DFT results

| formula | space group | method | remark | result |
|---|---|---|---|---|
| amorphous Zr41La30Hf21Sr8 oxide | - | r2SCAN+rVV10 | a learned potential made the glass | density 6.465 g/cm³; Young's modulus 111.195 GPa; mean coordination of the cations 6.546; mean bond length 2.284 Å; formation energy -3.696 eV/atom |
| CoV<sub>2</sub>Se<sub>4</sub> | C2/m | GGA-PBEsol | - | density 7.07 g/cm³; states at Fermi level 0.69 per eV per atom |
| Zn<sub>3</sub>HfTaN<sub>5</sub> | P2<sub>1</sub> | r²SCAN | - | density 8.06 g/cm³; energy above competing phases 19 meV/atom; cohesive energy 5.13 eV/atom |
| ZrO<sub>2</sub>-Ta<sub>2</sub>O<sub>5</sub>-SiO<sub>2</sub> glass (37.1 mol% SiO<sub>2</sub> and 19.8 mol% Ta<sub>2</sub>O<sub>5</sub>, balance ZrO<sub>2</sub>) | - | r2SCAN+rVV10 | a learned potential made the glass | density 5.134 g/cm³; Young's modulus 82.410 GPa; mean coordination of the cations 5.187; mean bond length 1.936 Å; formation energy -3.189 eV/atom |